| Crystal | Symmetry | Case | Functional | Remark | Result |
|---|---|---|---|---|---|
| Y4SiSbSe2 | P2/m, monoclinic | - | r²SCAN+rVV10 | - | enthalpy of formation -1.64 eV per atom |
| Cs4SnSiSe6 | Cm, monoclinic | - | r²SCAN+rVV10 | - | hole effective mass along b 3.4 m_e; effective hole mass along a direction 3° from the a axis 5.0 m_e; hole effective mass at 3° from the normal to the ab plane 6.6 m_e |
| NaHoS2(10-14)/CaCN2(01-12) stack | - | - | r²SCAN+rVV10 | - | interfacial work of separation 0.635 J/m²; shortest interatomic distance across the interface 2.41 Å; interfacial dipole shift 0.948 eV |
| Pnma NiSi(001) on Ia-3d Y3Al5O12(110) | - | - | r²SCAN+rVV10 with HSE06 band edges | this method failed a lab check: a barrier's change between two metals on one substrate | barrier height Φ_Bn 1.99 eV; barrier height Φ_Bp 4.26 eV |
| Sc2ZrGa | P4/mmm | - | r²SCAN | - | magnitude of the Zr quadrupole coupling constant 5.27 MHz; maximum zirconium nuclear quadrupole resonance (NQR) frequency 1.58 MHz; principal component of the electric field gradient at the gallium site 1.17 ×10²¹ V/m²; asymmetry parameter η of the Ga EFG tensor 0.00; magnitude of the Ga quadrupole coupling constant 4.86 MHz; maximum gallium nuclear quadrupole resonance (NQR) frequency 2.43 MHz |
| HfTi2Si | Cmcm, orthorhombic | - | r²SCAN | - | interband imaginary permittivity ε″ at 0.5 eV 42; interband imaginary permittivity ε″ at 0.75 eV 31; interband imaginary permittivity ε″ at 1 eV 29; interband imaginary permittivity ε″ at 1.25 eV 29; interband imaginary permittivity ε″ at 1.5 eV 32; interband imaginary permittivity ε″ at 2 eV 18 |
| La2Si2O7(011)/CaNb2O6(110) stack | - | - | r²SCAN+rVV10 | - | interfacial work of separation 1.25 J/m²; shortest interatomic distance across the interface 1.99 Å; interfacial dipole shift -2.01 eV |
| C5H8ClN5O6 | P-1 | - | r²SCAN+rVV10 | - | electron DOS effective mass 5.6 m_e; effective conduction band density of states (300 K) 3.4e+20 per cm³; energy separation to the next conduction band 0.10 eV; hole effective mass m_h* 6.1 m_e; hole DOS mass m_dh 6.2 m_e; effective DOS N_v (T = 300 K) 3.9e+20 per cm³ |
| ZrCu2Zn | Fm-3m, cubic | - | GGA-PBEsol | - | c44 64.57 GPa; Hill-averaged Poisson ratio 0.350; aggregate compressional wave velocity V_P 4.946 km s⁻¹; polycrystalline transverse sound velocity 2.377 km s⁻¹; elastic Debye temperature θ_D 327.1 K |
| In(110)/YSF(0001) stack | - | - | r²SCAN+rVV10 | this method failed a lab check: work of separation | interfacial work of separation 0.381 J/m² |
| Mo6GeSi | Pm-3, cubic | - | GGA-PBEsol | - | Hill-averaged Poisson ratio 0.282; aggregate compressional wave velocity V_P 6.767 km s⁻¹; polycrystalline transverse sound velocity 3.729 km s⁻¹; elastic Debye temperature θ_D 506.5 K |
| Cs3AgCo2Cl8 | P-3m1, trigonal | - | r²SCAN+U+rVV10 | - | conduction-band effective mass 8.10 m_e |
| FeAgZn2 | P4/mmm, tetragonal | - | r²SCAN | - | Fe 3d PDOS at E_F (states/eV/Fe atom) 0.78; Ag 4d PDOS at E_F (states/eV/Ag atom) 0.035; Zn 3d PDOS at E_F (states/eV/Zn atom) 0.008 |
| TiS (titanium monosulfide) | P-6m2, hexagonal | - | r²SCAN | - | C11 243 GPa; C12 87.9 GPa; C13 87.6 GPa; C33 350 GPa; C44 144 GPa |
| RbBaBiO4 | I4mm, tetragonal | - | r²SCAN | - | E above hull 0.0 meV atom⁻¹; cohesive energy 4.16 eV per atom; density ρ 6.66 g/cm³; DFT+SOC formation energy -1.751 eV per atom |
| GaSi4As | Imm2, orthorhombic | - | r²SCAN | - | volume 21.0 Å³/atom |
| (21-34) Y6MoO12 surface | R-3, rhombohedral | outermost layer Y6MoO12, subsurface Y6MoO12 | r²SCAN | - | surface energy per unit area 1.25 J/m² |
| TlSr6Ag3Te14 | P6_3/mcm, hexagonal | - | r²SCAN+rVV10 | - | volume 32.1 Å³/atom |
| Y3MgAgAu2Ga2 | Amm2, orthorhombic | - | r²SCAN | - | average Bader volume of Y 16.0 Å^3; average Bader volume of Mg 7.5 Å^3; average Bader volume of Ag 28.3 Å^3; average Bader volume of Au 32.5 Å^3; average Bader volume of Ga 21.9 Å^3 |
| HfSiS contact to ML PtTe2 | - | - | r²SCAN+rVV10 with HSE06 band edges | this method failed a lab check: a barrier's change between two contacts, against spectra | barrier height Φ_Bn 0.820 eV |
| SrWON2 | P2_1/c, monoclinic | - | r²SCAN | - | 5d orbital population per W atom (occupied states) 3.4; normalized first moment of the occupied W 5d projected density of states about the VBM -4.30 eV; 2p orbital population per O atom (occupied states) 5.1; normalized first moment of the occupied O 2p projected density of states about the VBM -3.52 eV; 2p orbital population per N atom (occupied states) 4.2; normalized first moment of the occupied N 2p projected density of states about the VBM -2.76 eV |
| K3PuCl6 | R-3, rhombohedral | - | HSE | - | computed bandgap 3.66 eV |
| TiTaZn4 | F-43m, cubic | - | r²SCAN | metallic, and in good metals electrons carry most of the heat | B/G ratio 1.76; longitudinal elastic wave velocity (v_l) 5.18 km s⁻¹; transverse acoustic velocity 2.95 km s⁻¹; average acoustic velocity 3.27 km s⁻¹; T_D 399 K; minimum lattice thermal conductivity 1.0 W m⁻¹ K⁻¹ |
| Mg2GeO4 (magnesium orthogermanate) | Imma, orthorhombic | - | r²SCAN | - | wavenumber of the lowest-lying optical phonon at the Brillouin zone centre (negative if imaginary) 160.2 1/cm |